trigonal AgCu₈ in No. 162
functional: r2SCAN meta-GGA
unit cell volume (Z = 1): 109.5 Å³

HfTi3 in Imm2
functional: PET-OMat-S (machine-learned potential)
unit-cell volume: 149.6 Å³
number of atoms in the cell: 8
volume per atom: 18.69 Å³

cubic As₇Ga₈Sb in No. 216
functional: r2SCAN meta-GGA
conventional cell volume: 1504 Å³
number of formula units Z: 4
volume per atom: 23.50 Å³

rhombohedral F₂N₆Y₅Zr₂ in No. 166
functional: r2SCAN meta-GGA
unit-cell volume (hexagonal axes): 617.4 Å³
number of atoms in the cell: 45

TaTiN2 in Pmma
functional: MACE-MPA-0 (machine-learned potential)
unit cell volume (8 atoms): 83.03 Å³

L12 Pd₃Pt
functional: r2SCAN meta-GGA
cell volume: 60.05 Å³
number of formula units Z: 1

trigonal Ge₂S₅Sc₂ in No. 164
functional: rVV10
unit cell volume (9 atoms): 192.6 Å³

orthorhombic Cd₃Se₄TeZn₂ in No. 44
functional: SevenNet-l3i5 (machine-learned potential)
unit cell volume: 565.9 Å³
number of atoms in the cell: 20
volume per atom: 28.30 Å³

Hf2ZrCN2 in Imm2
functional: PW91
volume of the conventional unit cell: 146.7 Å³
number of formula units Z: 2

orthorhombic GeNO₂Y in No. 74
functional: DFT (PBEsol)
conventional cell volume: 214.5 Å³
number of formula units Z: 4

tialite (Al₂O₅Ti)
functional: rigid-ion Morse (force field)
remark: doubtful: it relaxed to a cell whose proportions differ from the given one's by over 8%
unit cell volume: 327.2 Å³
number of atoms in the cell: 32

orthorhombic MoS₈Ta₂W in No. 25
functional: HSE06+D3(BJ)
unit-cell volume: 210.0 Å³
number of formula units Z: 1

tetragonal Ca₆HfSSe₇ in No. 107
functional: DFT-LDA
volume of the unit cell: 751.3 Å³
number of formula units Z: 2

orthorhombic AlAsIn₂Sb₂ in No. 44
functional: r2SCAN meta-GGA
volume of the conventional unit cell: 368.4 Å³
number of atoms in the cell: 12
volume per atom: 30.70 Å³

triclinic C₃₂H₂₈N₆NiO₄ in No. 2
functional: r²SCAN+rVV10
cell volume V (71 atoms): 667.4 Å³

monoclinic As₅PSn₆ in No. 8
functional: r²SCAN+rVV10
unit cell volume (Z = 2): 660.5 Å³
volume per atom: 27.52 Å³

Co in Im-3m
functional: DFT (PBEsol)
conventional cell volume: 21.20 Å³
number of atoms in the cell: 2

trigonal As₂Ge₂Se₅ in No. 164
functional: r2SCAN meta-GGA
unit cell volume (9 atoms): 209.1 Å³

trigonal As₂CTa₂ in No. 164
functional: r2SCAN meta-GGA
cell volume V (5 atoms): 87.20 Å³

rock-salt OSr
functional: r²SCAN+D4
cell volume V (8 atoms): 136.5 Å³

hexagonal AlBN₂ in No. 187
functional: DFT-LDA
unit cell volume: 47.58 Å³
number of atoms in the cell: 4

monoclinic Co₂Ru in No. 12
functional: DFT (PBEsol)
cell volume (12 atoms): 137.0 Å³

Na2BaSrAs2 in P-4m2
functional: DFT (PBEsol)
unit cell volume: 192.3 Å³
number of atoms in the cell: 6

BaSrMo2O6 in P4/mmm
functional: DFT (PBE)
unit cell volume: 133.0 Å³
number of formula units Z: 1

Na3Hg2In3Te8 in P-4
functional: SevenNet-l3i5 (machine-learned potential)
cell volume (16 atoms): 624.1 Å³
volume per atom: 39.01 Å³

orthorhombic Al₃Ca₃LaO₁₂Ta in No. 38
functional: DFT (PBEsol)
volume of the conventional unit cell: 440.8 Å³
number of formula units Z: 2

trigonal Ba₅O₁₄V₅ in No. 164
functional: DFT (PBEsol)
remark: doubtful
volume of the conventional unit cell: 335.2 Å³
number of atoms in the cell: 24

orthorhombic STe₄Zn₅ in No. 44
functional: Stillinger-Weber (force field)
unit cell volume: 531.0 Å³
number of atoms in the cell: 20

SrIn4AgPd2 in Immm
functional: HSE06 hybrid DFT
conventional cell volume: 360.3 Å³
number of atoms in the cell: 16
volume per atom: 22.52 Å³

AuAlTe2 in I-42d
functional: B3LYP
cell volume (16 atoms): 506.1 Å³

SmPtGa3 in I-4m2
functional: MACE-MPA-0 (machine-learned potential)
cell volume V: 187.6 Å³
number of atoms in the cell: 10

tetragonal HfIr₂Sc in No. 131
functional: DFT (PBEsol)
cell volume: 268.1 Å³
number of atoms in the cell: 16